[r2SCAN+rVV10] Cu₂La₂Br in P6̄m2: ωp,min over all directions = 1.05 eV, highest Drude plasma frequency along any direction = 3.09 eV, rms Fermi velocity = 3.13 10⁵ m/s, ρλ product = 23.9 10⁻¹⁶ Ω m², product of bulk resistivity and mean free path along the most favourable axis = 17.1 10⁻¹⁶ Ω m², ρλ along the worst axis = 116.0 10⁻¹⁶ Ω m²
[r2SCAN+SOC] Re3Ga in Pm-3n: ΔHf = 0.27 eV atom⁻¹
[GGA-PBEsol] Al₃BAs₄ in P4̄3m: compression modulus = 83 GPa
[r2SCAN+U+rVV10] VCrTeBr₃ in Pmm2 (remark: the magnetic order is undecided): highest magnetic moment on any atom = 3.37 μB, magnetic polarization J = 0.44 T, abs((N_↑ − N_↓)/(N_↑ + N_↓)) at EF = 91 %, min(E_non-FM) − EFM = 2.2 meV per magnetic atom
[DFT-LDA] B2 AuZn: computed bandgap energy = 0.00 eV [observed: band gap 0 eV (CsCl type, a metal, no gap)]
[r²SCAN] SrH₃F₅ in Cmce: net magnetic moment μ = 0.00 μB per atom
[PBE+D3(BJ)] Sn₂S₃Se in Pmc2₁, two-dimensional structure, 1-layer: cleaving energy = 0.32 J/m2
[r²SCAN] MnFe5Si2 in P4/mmm: computed bandgap energy = 0.00 eV
[r2SCAN+U] LiMn2O4 in Imma: density = 4.26 g cm⁻³ [observed: LiMn2O4 (Fd-3m): density 4210 kg/m³ (298 K)]
[r2SCAN+rVV10] Cu₂LaCsSe₄ in Pc: energy relative to competing phases = 101 meV per atom
[r²SCAN] ReMgH₉ in R3: net magnetic moment μ = 0.00 μB per atom
[r²SCAN] YBi in Pm-3m: net magnetic moment μ = 0.04 μB per atom